First-principles data

Q: What does r2SCAN give for Ta5Nb4Ru (P4/mmm)?
A: The shear elastic modulus is 58.4 GPa, the modulus of elasticity in tension is 160 GPa, the Poisson's ratio is 0.37, the calculated density is 13.1 g/cm^3, the bulk modulus B is 204 GPa and the universal anisotropic index is 0.05.

Task: estimate the r²SCAN+U result for Ba2CaCrO6 (Cmc21).
Answer: enthalpy of formation -2.62 eV/atom

Task: estimate the r2SCAN result for La6PtGa2 (P-62m).
Answer: imaginary part of the interband dielectric function at 3 eV 8.2 and imaginary part of the interband dielectric function at 5 eV 6.4

Task: estimate the r2SCAN result for ZrNi4Rh (F-43m).
Answer: principal EFG component Vzz at the Zr site 0.00 ×10²¹ V/m², principal EFG component Vzz at the Ni site 0.89 ×10²¹ V/m², EFG asymmetry parameter η at the Ni site 0.00, Ni quadrupolar coupling constant CQ (absolute value) 3.50 MHz, highest Ni NQR frequency 1.75 MHz and principal EFG component Vzz at the Rh site 0.00 ×10²¹ V/m²

Q: What does RPA on RPBE's orbitals, for r²SCAN's lowest face give for diaspore (aluminum oxyhydroxide)?
A: The RPA surface energy is 0.73 J/m^2.

Q: What does r2SCAN give for Ag4Au7Ga (P-1)?
A: The enthalpy of formation is -0.02 eV/atom.

Task: estimate the SevenNet-l3i5 (machine-learned potential) result for SrPt2Ga3 (P6/mmm).
Answer: arithmetic mean of the Voigt and Reuss shear moduli 18.87 GPa, Hill-averaged Young's modulus 52.77 GPa, elastic stiffness c11 96.28 GPa, elastic stiffness c12 62.59 GPa, elastic stiffness c13 90.17 GPa and elastic stiffness c33 181.4 GPa

Q: What does r²SCAN+rVV10 give for TlPt2S3 (R-3m)?
A: The m*_DOS (electrons) is 1.2 m_e, the conduction-band effective DOS at 300 K is 3.1e+19 cm^-3, the E_CB2 − E_CB1 is 0.14 eV, the mh* is 0.77 m_e, the hole DOS effective mass is 1.6 m_e and the effective DOS Nv (T = 300 K) is 5.2e+19 cm^-3.

Task: estimate the HSE06 result for the (101) face of CuSnIrS4 (Imma) (terminated by Cu over 2 S, from the bulk band edges).
Answer: surface ionization energy 6.43 eV

Q: What does r2SCAN give for HfZr3Zn8 (P3m1)?
A: The net magnetization is 0.37 μ_B/atom.

Q: What does HSE06 give for Ta_Ru^{0} (next to 4 Nb, 6 Ru and 4 Ta) in Ta2Nb3Ru5 (P2/m) (30-atom cell, from the pure elements) (remark: doubtful: it includes the strain energy of another functional's geometry)?
A: The defect formation enthalpy ΔHf is 2.09 eV.

Task: estimate the r2SCAN result for La2NSeF (C2/m).
Answer: elastic constant C44 48.3 GPa, elastic constant C55 28.0 GPa, elastic constant C66 12.9 GPa, elastic constant C15 10.1 GPa, elastic constant C25 5.0 GPa and elastic constant C35 5.6 GPa